r²SCAN gives Ta3VOs2Ge3 (space group Amm2, no. 38) a calculated density of 14.35 g/cm3, an E_coh of 6.56 eV/atom and an electronic DOS g(EF) of 0.539 per eV per atom.
r²SCAN gives TlAg3O3 (space group I4132, no. 214) a calculated density of 6.88 g/cm3, an E_hull (compound itself excluded from the hull) of 170 meV per atom, an E_coh of 2.95 eV/atom and an electronic DOS g(EF) of 0.22 per eV per atom.
PBEsol gives B2 AuMg a calculated density of 10.63 g/cm3, a mean NN distance of 2.821 Å, a cell length a of 3.257 Å and an average nearest-neighbor distance at the 8-coordinate Mg site of 2.821 Å. Measurements on AuMg (Pm-3m) find a = 3.259 Å (CsCl type).
r²SCAN predicts that K2Zn2W3O12 (space group C2, no. 5) has a calculated density of 4.25 g/cm3 and an E_coh of 5.45 eV/atom.
r²SCAN gives Na2AgBi (space group P63/mmc, no. 194) a calculated density of 5.57 g/cm3, an E_hull (compound itself excluded from the hull) of 30 meV per atom, an E_coh of 2.16 eV/atom and an electronic DOS g(EF) of 0.019 per eV per atom.
PBEsol predicts that wurtzite beryllium oxide has a calculated density of 3.015 g/cm3, a mean NN distance of 1.646 Å, a cell length a of 2.696 Å, a cell length c of 4.377 Å and an average nearest-neighbor distance at the 4-coordinate Be site of 1.648 Å. Experiment gives BeO (P63mc) a density of 3.01 g/cm³ (α) and a = 2.69, c = 4.37 Å (hexagonal).
r2SCAN+rVV10 predicts that NbSeI (space group R3m) has a calculated density of 6.23 g/cm3, an E_hull (compound itself excluded from the hull) of -27 meV per atom and an E_coh of 4.56 eV/atom.
r²SCAN gives Ti2TaB6 (space group R-3m, no. 166) a calculated density of 7.23 g/cm3, an E_hull (compound itself excluded from the hull) of -12 meV per atom, an E_coh of 7.06 eV/atom and an electronic DOS g(EF) of 0.22 per eV per atom.
r2SCAN+rVV10 predicts that RbAuCl3 (space group P21/c, no. 14) has a calculated density of 4.53 g/cm3, an E_hull (compound itself excluded from the hull) of -2 meV per atom and an E_coh of 2.97 eV/atom.
r²SCAN predicts that Li2CdGeSe4 (space group I-42m) has a calculated density of 4.36 g/cm3, an E_hull (compound itself excluded from the hull) of 6 meV per atom and an E_coh of 3.16 eV/atom. As measured, Li2CdGeSe4 (orthorhombic) has a density of 4.357 g/cm³ (X-ray density).
PBE predicts that RuPS (space group P21/c, no. 14) has a calculated density of 5.98 g/cm3, an E_hull (compound itself excluded from the hull) of 4 meV per atom and an E_coh of 5.03 eV/atom. Experimentally, RuPS (P21/c) has a density of 6.04 g/cm³ (arsenopyrite type, 298 K, X-ray density).
r²SCAN gives Zr2VH6 (space group I4/mmm, no. 139) a calculated density of 5.30 g/cm3, an E_coh of 3.84 eV/atom and an electronic DOS g(EF) of 0.222 per eV per atom.